Simulation summary

Compound & Space group & System & Method & Result \\
\hline
Ag$_2$CaGeSi & I4mm, No. 107 & - & PBEsol & ρλ figure of merit for basal-plane transport 17.25 10⁻¹⁶ Ω m²; ρ × λ parallel to the c axis 11.53 10⁻¹⁶ Ω m²; ν$_{VRH}$ 0.301; v$_L$ (polycrystal) 4.671 km s⁻¹; polycrystalline transverse sound velocity 2.493 km s⁻¹; Debye temperature Θ$_D$ from the average sound velocity 309.9 K \\
W4VRu & P4/mmm & - & PBEsol & ρλ figure of merit for basal-plane transport 9.179 10⁻¹⁶ Ω m²; ρ × λ parallel to the c axis 14.03 10⁻¹⁶ Ω m²; ν$_{VRH}$ 0.341; v$_L$ (polycrystal) 5.151 km s⁻¹; polycrystalline transverse sound velocity 2.531 km s⁻¹; Debye temperature Θ$_D$ from the average sound velocity 343.8 K \\
AuCaPdZn & R3m, No. 160 & - & r2SCAN & ρλ figure of merit for basal-plane transport 10.98 10⁻¹⁶ Ω m² \\
Ca$_2$CuSr & P4mm, No. 99 & lattice fixed to that of SrCa$_2$Au & r2SCAN & ρλ figure of merit for basal-plane transport 19.68 10⁻¹⁶ Ω m²; ρ × λ parallel to the c axis 20.13 10⁻¹⁶ Ω m² \\